First-principles data

formula; symmetry; method; result
orthorhombic Li2BaSn; Pmmn, No. 59; r2SCAN; "unit cell volume 227.7 Å³; number of formula units Z 2"
Ga2S2Te; I41md; PBEsol; "unit cell volume 502.4 Å³; number of atoms in the cell 20; volume per atom 25.12 Å³"
monoclinic Bi3Sb3Te8; C2/m, No. 12; r2SCAN; "unit cell volume 975.1 Å³; number of formula units Z 2"
tetragonal Na2VO(P2O7); P4bm, No. 100; r²SCAN+U; "unit cell volume (Z = 2) 332.3 Å³; volume per atom 12.78 Å³"
TaNbRu2Co2; Imm2; r2SCAN; "unit cell volume 166.6 Å³; number of atoms in the cell 12"
tetragonal Ba2SnPbO6; P4/mmm, No. 123; BLYP; "unit cell volume 168.3 Å³; number of atoms in the cell 10"
monoclinic Pb2TeO2F4; C2/m, No. 12; r²SCAN+rVV10; "unit cell volume 634.0 Å³; number of formula units Z 4"
α-ThSi2-type lanthanum disilicide; -; PET-OMAD-S (machine-learned potential); unit cell volume (Z = 4) 250.9 Å³
tetragonal PtCu; P4mm, No. 99; PET-OMAD-S (machine-learned potential); "unit cell volume 79.22 Å³; number of formula units Z 3; volume per atom 13.20 Å³"
orthorhombic ScCoZn; Imma, No. 74; r2SCAN; "unit cell volume 175.3 Å³; number of formula units Z 4"
hexagonal CsKCO3; P6_3/mmc, No. 194; r2SCAN; "unit cell volume 211.8 Å³; number of atoms in the cell 12"
SrCaRu2O6; Imm2; r2SCAN; "unit cell volume 237.1 Å³; number of atoms in the cell 20; volume per atom 11.86 Å³"
cubic Ti4CN3; Pm-3m, No. 221; PBEsol; "unit cell volume 75.41 Å³; number of formula units Z 1"
cubic AgCu; Pm-3m, No. 221; optB88-vdW; unit cell volume (2 atoms) 29.85 Å³
HfAl7; Fm-3m; rev-vdW-DF2; "unit cell volume 547.3 Å³; number of atoms in the cell 32"
triclinic Pb27AuTi2O33; P1, No. 1; r²SCAN+rVV10; "unit cell volume (63 atoms) 1138 Å³; volume per atom 18.07 Å³"